Computed values

formula & symmetry & system & method & result \\
\hline
HfTi3O8 & Immm & +0.8% uniaxial strain along [100] & DFT-PBEsol & calculated smallest valence-to-conduction band gap at the same k-point 2.154 eV \\
In3AuAs4 & I-42m & - & PET-OMAD-S (machine-learned potential) & formation energy per atom -0.01 eV/atom \\